First-principles data

[r2SCAN+rVV10] La2Si2O7(011) on CaMoO4(001): work of separation = 0.72 J/m², shortest interfacial contact distance = 2.37 angstrom, interface dipole (ID) = -1.89 eV